Computed values

PBE run on Cs2AuNbSe4 (space group Fddd, No. 70) finished: cell volume (64 atoms) = 2363 Å³
vdW-DF-cx run on Hf3Sn (space group Pm-3m, No. 221) finished: cell volume = 84.36 Å³, number of formula units Z = 1
vdW-DF-C09 run on magnesium sulfide (space group R3m, No. 160) finished: cell volume (hexagonal axes, 18 atoms) = 417.0 Å³
r2SCAN+rVV10 run on InTe (space group P63/mmc) finished: cell volume (8 atoms) = 287.4 Å³